Calculated properties

DFT (r2SCAN) predicts that tetragonal Co2 Cu1 Zr1 (space group P4/mmm, No. 123) has a compression modulus of 169 GPa.
HSE06 + SOC predicts that electrons in MgAl2S4 (space group Pnma) has a Seebeck coefficient at 600 K and a carrier concentration of 1e+18 cm⁻³ of -597 μV/K, a Seebeck coefficient at 600 K and a carrier concentration of 1e+19 cm⁻³ of -400 μV/K, a Seebeck coefficient at 600 K and a carrier concentration of 1e+20 cm⁻³ of -207 μV/K and a Seebeck coefficient at 600 K and a carrier concentration of 1e+21 cm⁻³ of -62 μV/K.
DFT (r2SCAN) gives cubic Nb1 Ti1 V1 W1 (space group F4̄3m, No. 216) (biaxially strained by -0.75% in the (001) plane) a theoretical density of 9.875 g cm⁻³, an average nearest-neighbor distance of 2.737 angstrom, a min. V–1NN distance of 2.737 angstrom, a maximum first-shell V–neighbour separation r_max of 2.737 angstrom and a strain along the (001) plane normal of 0.862 %.
DFT-PBEsol predicts that triclinic As8 Ge1 Mg4 Sn3 (space group P1, No. 1) has a calculated energy gap of 0.58 eV.
DFT (r2SCAN) gives the (110) surface of FeIr3 (space group Pm-3m) (ending in half a plane of Ir over FeIr) a displacement of surface iridium atoms away from the middle of the slab of -0.17 angstrom.
DFT (r2SCAN) gives orthorhombic Cr1 S4 Ti1 Zn1 (space group Imma, No. 74) (temp. 300 K) a cutoff frequency for 50% of the phonon heat transport in 100 nm grains of 75 cm^-1 and a cutoff frequency for 90% of the phonon heat transport in 100 nm grains of 176 cm^-1.
r²SCAN+rVV10 gives triclinic C₄₀H₂₈MnN₂O₆ (space group P1̄, No. 2) a volume per atom of 9.6 A^3/atom.
DFT (r2SCAN) gives tetragonal Ca3 N2 Sn2 (space group I4/mmm, No. 139) a mean Ca Bader volume of 13.3 Å3, a mean Sn Bader volume of 32.7 Å3 and a mean N Bader volume of 17.4 Å3.
DFT (r2SCAN) gives the (01-12) surface of Ir2Ge3 (space group R-3c) a work function Φ of 4.48 eV.
HSE06 + SOC predicts that holes in ScNbNi2Sn2 (space group R3m) has a (S²σ/τ)_max at T = 300 K of 12 ×10¹⁰ W/(m K² s), a (S²σ/τ)_max at T = 600 K of 31 ×10¹⁰ W/(m K² s) and a (S²σ/τ)_max at T = 900 K of 51 ×10¹⁰ W/(m K² s).
r²SCAN with HSE06 band edges predicts that Li on Ca's site in Ca2V2O7 (space group C2/m) has a zero-phonon line for electron capture in charge state 0 of 3.72 eV, a reorganisation energy λ for electron capture by a centre of charge 0 of 1.07 eV, an avg. phonon energy (e⁻ capture at q = 0) of 74 meV, a lower limit of the Huang-Rhys parameter for electron capture at q = 0 of 14.5, a classical barrier height Eb for radiationless electron capture at defect charge 0 of 1.64 eV and a luminescence band maximum for radiative capture of an electron by the defect with charge 0 of 2.65 eV.
r²SCAN shifted to the HSE06 gap predicts that monoclinic Ca2 Li3 O6 Ru1 (space group C2/m, No. 12) has a lowest photon energy with direct absorption coefficient α_dir ≥ 1 μm⁻¹ of 3.11 eV, a calculated E_onset − Eg of 0.07 eV, a lowest photon energy with direct absorption coefficient α_dir ≥ 10 μm⁻¹ of 3.29 eV, a direct absorption coefficient at 589 nm of 0.00 per μm and a photovoltaic efficiency limit of a 0.5 μm film from direct optical transitions of 2.6 %.
r²SCAN+U predicts that monoclinic Co1 Mn1 O3 (space group C2/m, No. 12) has an energy above the hull (EAH) of 85 meV per atom and a theoretical density of 5.36 g cm⁻³.
DFT (r2SCAN) predicts that CaMg5As4 (space group P-3m1) (at 300 K) has a phonon frequency at which cumulative κ_lat reaches 50% of the total of 68 cm^-1 and a phonon frequency at which cumulative κ_lat reaches 90% of the total of 147 cm^-1.
HSE06 + SOC predicts that CB electrons in monoclinic As1 Ca2 O7 P1 (space group Cm, No. 8) has a Seebeck coefficient at 300 K and a carrier concentration of 1e+18 cm⁻³ of -416 μV/K, a Seebeck coefficient at 300 K and a carrier concentration of 1e+19 cm⁻³ of -225 μV/K and a Seebeck coefficient at 300 K and a carrier concentration of 1e+20 cm⁻³ of -75 μV/K.
DFT (r2SCAN) predicts that monoclinic B1 Co4 P3 (space group Pm, No. 6) has a C44 of 157 GPa, a C55 of 157 GPa, a C66 of 134 GPa, a C15 of 9.2 GPa, a C25 of 2.2 GPa and a C35 of -2.8 GPa.